DFT results

When BaSrCuO3 in C2/m is calculated with r2SCAN, the high-frequency edge of the phonon DOS is 544 1/cm, the highest longitudinal-optic mode frequency at the Brillouin zone centre is 543 1/cm, the DOS-weighted average phonon frequency ωav is 245 1/cm, the Debye temperature θD from the average phonon frequency is 471 K, the maximum phonon gap is 0 1/cm and the zero-point energy (ZPE) is 45.7 meV/atom.